Calculations on cubic hafnium(IV) nitride with PBEsol yield a unit cell volume of 294.2 Å³, a number of formula units Z of 4 and a volume per atom of 10.51 Å³.